Sr2MgIr4Ga3 in P-4m2 | DFT-r2SCAN | interband ε2 (0.5 eV) 64 | interband ε2 (0.75 eV) 42 | interband ε2 (1 eV) 31 | interband ε2 (1.25 eV) 23 | interband ε2 (1.5 eV) 23 | interband ε2 (2 eV) 21
Sc$_5$Ni$_2$ in C2/c | DFT-r2SCAN | interband ε2 (0.5 eV) 50 | interband ε2 (0.75 eV) 30 | interband ε2 (1 eV) 24 | interband ε2 (1.25 eV) 25 | interband ε2 (1.5 eV) 24 | interband ε2 (2 eV) 18